Computed values

Within r2SCAN+rVV10, Sn$_4$SiS$_6$ in Cc, monoclinic is found to have a cell volume of 1206 Å³ and a number of atoms in the cell of 44. BaCaZr2O6 in Amm2 was studied in r2SCAN, where its cell volume equals 290.3 Å³, its number of atoms in the cell equals 20 and its volume per atom equals 14.51 Å³. Within PBE, cubic HfO$_2$ in Fm$\bar{3}$m, cubic is found to have a cell volume of 132.1 Å³ and a number of formula units Z of 4. Pb$_2$TiSnO$_6$ in Amm2, orthorhombic was studied in PBEsol, where its cell volume equals 262.1 Å³ and its number of formula units Z equals 2. BN in F$\bar{4}$3m, cubic was studied in HSE06+D3, where its cell volume equals 45.92 Å³ and its number of atoms in the cell equals 8. AgHg2InSe2S2 in Cm was studied in optB88-vdW, where its cell volume (16 atoms) equals 441.9 Å³. Within PBEsol, RbAlBr$_4$ in P2$_1$/c, monoclinic is found to have a cell volume (Z = 2) of 367.6 Å³ and a volume per atom of 30.63 Å³. Within SevenNet-l3i5 (machine-learned potential), orthorhombic Cd$_2$SnO$_4$ is found to have a cell volume of 186.4 Å³ and a number of atoms in the cell of 14.